DFT-r2SCAN run on CaLaCu₁₀ (space group Pmmm, #47) finished: distance to the convex hull = 0.0 meV atom⁻¹, E_coh per atom = 3.87 eV/atom, N(E_F) = 0.46 per eV per atom, γ_bare = 13.1 mJ/(mol K²), ρ_calc = 7.46 g cm⁻³
DFT-r2SCAN run on K₂(H₆TeO₆)(SeO₄) (space group C2/c, #15) finished: vibrational entropy at 50 K = 46 J/(mol K), vibrational entropy at 100 K = 122 J/(mol K), vibrational entropy at 200 K = 254 J/(mol K), vibrational entropy at 298 K = 360 J/(mol K), vibrational entropy at 600 K = 602 J/(mol K), vibrational entropy at 1000 K = 812 J/(mol K)
DFT-r2SCAN run on Sc₄Cu₃Ga₁₆ (space group P4/mmm, #123) finished: distance to the convex hull = 47 meV atom⁻¹, E_coh per atom = 3.53 eV/atom, N(E_F) = 0.37 per eV per atom, γ_bare = 20.0 mJ/(mol K²), ρ_calc = 6.44 g cm⁻³
PBEsol+DMFT run on Zr₄V₂CN₅ (space group P3m1, #156) finished: γ_el = 11.69 mJ/(mol K²)
PBEsol+DMFT run on TiWN₂ (space group Pmm2, #25) finished: γ_el = 0.252 mJ/(mol K²)
PBEsol+DMFT run on RuSn₂ (space group I4/mcm, #140) finished: γ_el = 5.289 mJ/(mol K²)
PBEsol+DMFT run on ZrRuSi (space group P2₁/m, #11) finished: γ_el = 2.961 mJ/(mol K²)
r2SCAN, harmonic run on NaGaSnS₄ (space group I-4, #82) finished: ratio of upper to lower edge energy of the lowest-energy phonon gap with the r2SCAN meta-GGA (taken as 1 if gapless) = 1.27, zero-point energy (r2SCAN) = 37.4 meV atom⁻¹, DFT (r2SCAN) vibrational entropy at T = 298 K = 230.3 J/(mol K)
r2SCAN+rVV10 run on LaY₃Te₄ (space group Cmmm, #65) finished: distance to the convex hull = 33 meV atom⁻¹, E_coh per atom = 5.02 eV/atom, N(E_F) = 0.59 per eV per atom, γ_bare = 11.04 mJ/(mol K²), ρ_calc = 6.32 g cm⁻³, formation energy with SOC = -1.602 eV/atom
PBEsol+DMFT run on ZrVIr (space group Imma, #74) finished: γ_el = 6.039 mJ/(mol K²)
PBEsol+DMFT run on ScHf₄Fe₅ (space group P4/mmm, #123) finished: γ_el = 7.85 mJ/(mol K²)
DFT-r2SCAN run on Ge₂ON₂ (space group Cmc2₁, #36) finished: vibrational entropy at 50 K = 4.0 J/(mol K), vibrational entropy at 100 K = 18.0 J/(mol K), vibrational entropy at 200 K = 51.0 J/(mol K), vibrational entropy at 298 K = 80.5 J/(mol K), vibrational entropy at 600 K = 148.5 J/(mol K), vibrational entropy at 1000 K = 207.5 J/(mol K)
DFT-r2SCAN run on YCo₂Al₃ (space group P6/mmm, #191) finished: distance to the convex hull = 56 meV atom⁻¹, E_coh per atom = 4.52 eV/atom, N(E_F) = 0.51 per eV per atom, γ_bare = 7.20 mJ/(mol K²), ρ_calc = 5.07 g cm⁻³
DFT-r2SCAN run on FePtAl₂ (space group Fm-3m, #225) finished: distance to the convex hull = 75 meV atom⁻¹, E_coh per atom = 5.07 eV/atom, N(E_F) = 0.32 per eV per atom, γ_bare = 3.04 mJ/(mol K²), ρ_calc = 9.59 g cm⁻³, formation energy with SOC = -0.678 eV/atom
r2SCAN+U+rVV10 run on AgCrCl₆ (space group C2/m, #12) finished: distance to the convex hull = 79 meV atom⁻¹, N(E_F) = 0.40 per eV per atom, γ_bare = 7.52 mJ/(mol K²), ρ_calc = 3.37 g cm⁻³
r2SCAN, harmonic run on NiMn2N3 (space group Immm) finished: ratio of upper to lower edge energy of the lowest-energy phonon gap with the r2SCAN meta-GGA (taken as 1 if gapless) = 1, zero-point energy (r2SCAN) = 61.6 meV atom⁻¹, DFT (r2SCAN) vibrational entropy at T = 298 K = 108.6 J/(mol K), harmonic vibrational heat capacity per unit volume at 298 K calculated with r2SCAN = 3.73 MJ/(m³·K)
DFT-PBEsol run on Ba₂AgO₂F (space group R-3m, #166) finished: minimum optical phonon frequency ω_min at the Γ point (imaginary modes negative) = 43.51 1/cm, ε_∞ (isotropic average) = 3.748, average linear thermal expansion coefficient at room temperature = 16.29 10⁻⁶/K, Grüneisen constant γ at room temperature = 1.412, molar heat capacity at constant pressure and 300 K = 137.88 J/(mol K), standard entropy at 298.15 K = 214.02 J/(mol K)
r2SCAN+rVV10 run on melt-quenched amorphous Zn₀.₆₃In₀.₂₄Ga₀.₁₃Ox (remark: a learned potential made the glass) finished: S_vib(300 K) = 2.77 k_B per atom, ZPVE = 59.6 meV atom⁻¹
PBEsol+DMFT run on NbCo2Ga (space group Fm-3m), (110) surface, 8.3 Å film finished: γ_el = 16.048 mJ/(mol K²)
r2SCAN+rVV10 run on (NH₄)₂SrFe(CN)₆·2H₂O (space group C2/c, #15) finished: isochoric heat capacity C_V at T = 50 K = 87 J/(mol K), isochoric heat capacity C_V at T = 100 K = 195 J/(mol K), isochoric heat capacity C_V at T = 200 K = 336 J/(mol K), isochoric heat capacity C_V at T = 298 K = 408 J/(mol K), isochoric heat capacity C_V at T = 600 K = 516 J/(mol K), isochoric heat capacity C_V at T = 1000 K = 597 J/(mol K)
DFT-r2SCAN run on Ti₈Sn (space group I4/mmm, #139) finished: distance to the convex hull = 42 meV atom⁻¹, E_coh per atom = 4.64 eV/atom, N(E_F) = 1.09 per eV per atom, γ_bare = 23.04 mJ/(mol K²), ρ_calc = 5.24 g cm⁻³, formation energy with SOC = -0.111 eV/atom
DFT-r2SCAN run on Nb14VW (space group P4/mmm) finished: distance to the convex hull = 19 meV atom⁻¹, E_coh per atom = 6.41 eV/atom, N(E_F) = 1.14 per eV per atom, γ_bare = 43.0 mJ/(mol K²), ρ_calc = 9.02 g cm⁻³, formation energy with SOC = 0.005 eV/atom
r2SCAN+rVV10 run on amorphous Hf71Ti29 oxide (remark: a learned potential made the glass) finished: S_vib(300 K) = 2.32 k_B per atom, ZPVE = 70.1 meV atom⁻¹
DFT-r2SCAN run on Zn₂PtO₄ (space group Imma, #74) finished: vibrational entropy at 50 K = 9.1 J/(mol K), vibrational entropy at 100 K = 34.3 J/(mol K), vibrational entropy at 200 K = 88.9 J/(mol K), vibrational entropy at 298 K = 136.5 J/(mol K), vibrational entropy at 600 K = 241.5 J/(mol K), vibrational entropy at 1000 K = 326.9 J/(mol K)